Calculated properties

SrCuGe2 in Cmcm was studied in r2SCAN meta-GGA, where its unit-cell volume equals 331.1 Å³ and its number of atoms in the cell equals 16.
Ga2Al2PAs3 in Cm was studied in r2SCAN meta-GGA, where its unit-cell volume equals 355.2 Å³ and its number of formula units Z equals 2.